Calculated properties

With r²SCAN, we obtain for K3Y3RhO8 (R-3m) a principal component of the electric field gradient at the rhodium site of -19.8 ×10²¹ V/m² and an EFG asymmetry parameter η at the Rh site of 0.06.
With r2SCAN+U, we obtain for UMgKBr6 (P-31c, no. 163) a principal component of the electric field gradient at the potassium site of -0.28 ×10²¹ V/m², an EFG asymmetry parameter η at the K site of 0.00, a K NQCC (absolute value) of 0.410 MHz, a highest nuclear quadrupole resonance frequency of potassium of 0.205 MHz, a principal component of the electric field gradient at the magnesium site of -0.123 ×10²¹ V/m² and an EFG asymmetry parameter η at the Mg site of 0.00.
Calculations on CaCdF4 (P4/mmm) with r²SCAN yield a principal component of the electric field gradient at the calcium site of -0.129 ×10²¹ V/m², an EFG asymmetry parameter η at the Ca site of 0.00, a Ca NQCC (absolute value) of 0.127 MHz, a highest nuclear quadrupole resonance frequency of calcium of 0.027 MHz, a principal component of the electric field gradient at the cadmium site of 0.24 ×10²¹ V/m² and an EFG asymmetry parameter η at the Cd site of 0.00.
Calculations on ZnPdLaGe2 (I-4m2, no. 119) with r²SCAN yield a principal component of the electric field gradient at the lanthanum site of 1.74 ×10²¹ V/m², an EFG asymmetry parameter η at the La site of 0.00, a La NQCC (absolute value) of 8.68 MHz, a highest nuclear quadrupole resonance frequency of lanthanum of 1.86 MHz, a principal component of the electric field gradient at the palladium site of -2.83 ×10²¹ V/m² and an EFG asymmetry parameter η at the Pd site of 0.00.
With r²SCAN, we obtain for CrRh4CuGa2 (P4/mmm) a principal component of the electric field gradient at the copper site of 0.17 ×10²¹ V/m², an EFG asymmetry parameter η at the Cu site of 0.12, a Cu NQCC (absolute value) of 0.910 MHz and a highest nuclear quadrupole resonance frequency of copper of 0.456 MHz.
Calculations on FeSe3O9 (Cc, no. 9) with r2SCAN+U yield a principal component of the electric field gradient at the iron site of 17.2 ×10²¹ V/m² and an EFG asymmetry parameter η at the Fe site of 0.19.
Calculations on PtSr4N (C2/c, no. 15) with r²SCAN yield a principal component of the electric field gradient at the nitrogen site of -0.65 ×10²¹ V/m², an EFG asymmetry parameter η at the N site of 0.51, a N NQCC (absolute value) of 0.320 MHz and a highest nuclear quadrupole resonance frequency of nitrogen of 0.280 MHz.
Calculations on Zn3La (Cmcm, no. 63) with r²SCAN yield a principal component of the electric field gradient at the lanthanum site of 6.99 ×10²¹ V/m², an EFG asymmetry parameter η at the La site of 0.64, a La NQCC (absolute value) of 34.8 MHz and a highest nuclear quadrupole resonance frequency of lanthanum of 7.14 MHz.
Calculations on SnCdRb2Br6 (R-3, no. 148) with r2SCAN+rVV10 yield a principal component of the electric field gradient at the tin site of 1.44 ×10²¹ V/m², an EFG asymmetry parameter η at the Sn site of 0.00, a principal component of the electric field gradient at the bromine site of 23.1 ×10²¹ V/m², an EFG asymmetry parameter η at the Br site of 0.02, a Br NQCC (absolute value) of 172 MHz and a highest nuclear quadrupole resonance frequency of bromine of 86.2 MHz.
With r²SCAN, we obtain for TiTaNiPt (P4mm) a principal component of the electric field gradient at the titanium site of 1.19 ×10²¹ V/m², an EFG asymmetry parameter η at the Ti site of 0.00, a Ti NQCC (absolute value) of 7.12 MHz, a highest nuclear quadrupole resonance frequency of titanium of 1.53 MHz, a principal component of the electric field gradient at the tantalum site of 7.83 ×10²¹ V/m² and an EFG asymmetry parameter η at the Ta site of 0.00.
Calculations on Nb2ZnRa3O9 (P-3m1, no. 164) with r²SCAN yield a principal component of the electric field gradient at the zinc site of -0.39 ×10²¹ V/m², an EFG asymmetry parameter η at the Zn site of 0.00, a Zn NQCC (absolute value) of 1.15 MHz, a highest nuclear quadrupole resonance frequency of zinc of 0.346 MHz, a principal component of the electric field gradient at the niobium site of 0.86 ×10²¹ V/m² and an EFG asymmetry parameter η at the Nb site of 0.00.
With r²SCAN, we obtain for Ti2FeNiPt2Ga2 (P-4m2) a principal component of the electric field gradient at the titanium site of -0.81 ×10²¹ V/m², an EFG asymmetry parameter η at the Ti site of 0.89, a Ti NQCC (absolute value) of 4.84 MHz, a highest nuclear quadrupole resonance frequency of titanium of 0.948 MHz, a principal component of the electric field gradient at the iron site of 0.21 ×10²¹ V/m² and an EFG asymmetry parameter η at the Fe site of 0.00.
With r2SCAN+rVV10, we obtain for CsAg2I2Cl (Cmcm) a principal component of the electric field gradient at the cesium site of 5.22 ×10²¹ V/m², an EFG asymmetry parameter η at the Cs site of 0.21, a Cs NQCC (absolute value) of 0.433 MHz, a highest nuclear quadrupole resonance frequency of cesium of 0.092 MHz, a principal component of the electric field gradient at the silver site of 5.20 ×10²¹ V/m² and an EFG asymmetry parameter η at the Ag site of 0.83.
Calculations on CsNpTeSe (R3m) with r2SCAN+rVV10 yield a principal component of the electric field gradient at the selenium site of 0.42 ×10²¹ V/m² and an EFG asymmetry parameter η at the Se site of 0.39.
With r²SCAN, we obtain for GaPtRhMn (Pmmm, no. 47) a principal component of the electric field gradient at the manganese site of -2.12 ×10²¹ V/m², a Mn NQCC (absolute value) of 16.9 MHz, a highest nuclear quadrupole resonance frequency of manganese of 5.07 MHz and a principal component of the electric field gradient at the rhodium site of -4.08 ×10²¹ V/m².
With r²SCAN, we obtain for AgMg2Ge (P4/mmm, no. 123) a principal component of the electric field gradient at the magnesium site of -0.24 ×10²¹ V/m², an EFG asymmetry parameter η at the Mg site of 0.00, a Mg NQCC (absolute value) of 1.14 MHz, a highest nuclear quadrupole resonance frequency of magnesium of 0.341 MHz, a principal component of the electric field gradient at the silver site of 2.64 ×10²¹ V/m² and an EFG asymmetry parameter η at the Ag site of 0.00.
With r²SCAN, we obtain for ZnAuAgBa (R3m, no. 160) a principal component of the electric field gradient at the barium site of -9.75 ×10²¹ V/m², an EFG asymmetry parameter η at the Ba site of 0.00, a Ba NQCC (absolute value) of 55.7 MHz, a highest nuclear quadrupole resonance frequency of barium of 27.8 MHz, a principal component of the electric field gradient at the silver site of 11.3 ×10²¹ V/m² and an EFG asymmetry parameter η at the Ag site of 0.00.
Calculations on AlZrHfSc (Pmmm, no. 47) with r²SCAN yield a principal component of the electric field gradient at the aluminum site of -0.25 ×10²¹ V/m², an EFG asymmetry parameter η at the Al site of 0.47, an Al NQCC (absolute value) of 0.872 MHz and a highest nuclear quadrupole resonance frequency of aluminum of 0.252 MHz.
Calculations on AlNbY (P4/nmm, no. 129) with r²SCAN yield a principal component of the electric field gradient at the aluminum site of -0.82 ×10²¹ V/m², an EFG asymmetry parameter η at the Al site of 0.00, an Al NQCC (absolute value) of 2.91 MHz and a highest nuclear quadrupole resonance frequency of aluminum of 0.874 MHz.
With r2SCAN+rVV10, we obtain for C2H8Co3O10S2 (P21/c, no. 14) a principal component of the electric field gradient at the carbon site of 2.12 ×10²¹ V/m², an EFG asymmetry parameter η at the C site of 0.75, a principal component of the electric field gradient at the sulfur site of -3.41 ×10²¹ V/m², an EFG asymmetry parameter η at the S site of 0.71, a S NQCC (absolute value) of 5.73 MHz and a highest nuclear quadrupole resonance frequency of sulfur of 3.10 MHz.
Calculations on Y10Ga3Sb3 (P-62m) with r²SCAN yield a principal component of the electric field gradient at the gallium site of 6.16 ×10²¹ V/m², an EFG asymmetry parameter η at the Ga site of 0.20, a Ga NQCC (absolute value) of 25.5 MHz, a highest nuclear quadrupole resonance frequency of gallium of 12.8 MHz, a principal component of the electric field gradient at the antimony site of 10.0 ×10²¹ V/m² and an EFG asymmetry parameter η at the Sb site of 0.39.
Calculations on MgNiP (P4/nmm) with r²SCAN yield a principal component of the electric field gradient at the magnesium site of -1.17 ×10²¹ V/m², an EFG asymmetry parameter η at the Mg site of 0.00, a Mg NQCC (absolute value) of 5.64 MHz, a highest nuclear quadrupole resonance frequency of magnesium of 1.69 MHz, a principal component of the electric field gradient at the nickel site of 1.91 ×10²¹ V/m² and an EFG asymmetry parameter η at the Ni site of 0.00.
With r2SCAN+U, we obtain for RbCoSe2O8 (P-1, no. 2) a principal component of the electric field gradient at the rubidium site of 4.63 ×10²¹ V/m², an EFG asymmetry parameter η at the Rb site of 0.00, a Rb NQCC (absolute value) of 15.0 MHz, a highest nuclear quadrupole resonance frequency of rubidium of 7.48 MHz, a principal component of the electric field gradient at the cobalt site of 21.4 ×10²¹ V/m² and an EFG asymmetry parameter η at the Co site of 0.05.
With r2SCAN+rVV10, we obtain for Y2La3Se6 (R-3m, no. 166) a principal component of the electric field gradient at the yttrium site of 4.13 ×10²¹ V/m² and an EFG asymmetry parameter η at the Y site of 0.00.